{"formula": "MgZrCoIr", "sg": "#216", "xc": "r2SCAN", "enthalpy of formation [eV atom⁻¹]": -0.51}
{"formula": "LiInTeSe", "sg": "#9", "xc": "r2SCAN+rVV10", "electron m* at 8° relative to [10−1] [m_0]": 0.23, "electron m* (∥ b) [m_0]": 0.25, "electron m* at 3° relative to [101] [m_0]": 0.30}
{"formula": "P2Se", "sg": "#8", "xc": "r2SCAN+rVV10", "P–P nearest-neighbor distance [angstrom]": 2.23, "minimum phosphorus–selenium bond distance d_min [angstrom]": 2.30}
{"formula": "Ti5Fe2Ru8Sn2Si3", "sg": "#139", "xc": "r2SCAN+rVV10", "shear elastic modulus [GPa]": 134, "modulus of elasticity [GPa]": 335}
{"formula": "CuMnGeS4", "sg": "#74", "xc": "r2SCAN", "Drude plasma frequency [eV]": 2.48, "RMS Fermi velocity [×10⁵ m/s]": 3.57, "λ × ρ0 [×10⁻¹⁶ Ω m²]": 30.2, "lowest plasma frequency ωp [eV]": 2.31, "maximum Drude plasma frequency [eV]": 2.58, "product of resistivity and electron mean free path along the most favourable axis [×10⁻¹⁶ Ω m²]": 27.2}
{"formula": "Nd2S3", "sg": "Pnma", "xc": "r2SCAN", "electron band mass [m_0]": 0.41}
{"formula": "In3SnO6", "sg": "#148", "case": "at 300 K", "xc": "r2SCAN", "frequency below which phonons contribute 50% of κL [cm^-1]": 47, "frequency below which phonons contribute 90% of κL [cm^-1]": 131}
{"formula": "Y3Rh8Cu", "sg": "#160", "xc": "r2SCAN", "bandwidth of hyperbolic dispersion [eV]": 0.00, "interband ε2 averaged over 800–2500 nm": 59}
{"formula": "Tl4Sb2O5", "sg": "#8", "xc": "r2SCAN", "electron band mass [m_0]": 0.72}
{"formula": "LaAu5S4", "sg": "P-1", "xc": "r2SCAN", "electron DOS mass mde [m_0]": 0.75, "electron effective density of states (Nc) at 300 K [per cm³]": 1.6e+19, "spacing of the two lowest CBs [eV]": 0.39, "effective mass of holes [m_0]": 0.91, "hole DOS effective mass [m_0]": 2.0, "NV (300 K) [per cm³]": 7.2e+19}
{"formula": "Ta2CrFe", "sg": "#131", "xc": "r2SCAN", "net magnetic moment μ [μB/atom]": 0.24}
{"formula": "NaN3", "sg": "#12", "xc": "r2SCAN with spin–orbit coupling", "spin splitting ΔEVB [meV]": 0.00, "coefficient α of the SOC-induced valence-band spin splitting [eV Å]": 0.00, "SOC-induced conduction-band spin splitting [meV]": 0.00, "conduction band spin splitting parameter αc [eV Å]": 0.00}
{"formula": "C6H14O2S2", "sg": "P-1", "xc": "r2SCAN+rVV10", "electron m* at 4° relative to [1−10] [m_0]": 1.1, "electron m* at 11° relative to [110] [m_0]": 5.0, "electron effective mass along a direction 8° from the reciprocal axis c* [m_0]": 13}
{"formula": "Ta2NbVO10", "sg": "#115", "xc": "RS-DDH", "threshold energy for strong absorption (10 per micrometer) [eV]": 4.556, "reflectivity R(λ = 589 nm) [%]": 13.79, "n(589 nm)": 2.181, "absorption index k at 589 nm": 0.000, "n(193 nm)": 2.439, "absorption index k at 193 nm": 1.249}
{"formula": "Ba5SnS6", "sg": "#12", "xc": "HSE06", "calculated energy gap [eV]": 2.56}
{"formula": "Sc6CSb2", "sg": "Fm-3m", "xc": "r2SCAN", "unscreened Drude ħω_p [eV]": 2.43, "position of the lowest plasmon resonance [eV]": 15.44, "solar absorptivity of the opaque material [%]": 53, "visible light transmittance of a 10 nm film [%]": 46, "interband ε2 averaged over 800–2500 nm": 30}